Computed values

r²SCAN+rVV10 shifted to the HSE06 gap run on C10H18O2 (C2) finished: refractive index at 589 nm for light polarized at 12° to a = 1.59, refractive index along the b axis at 589 nm = 1.61, n at 589 nm along the indicatrix axis 17° from the crystallographic c axis = 1.68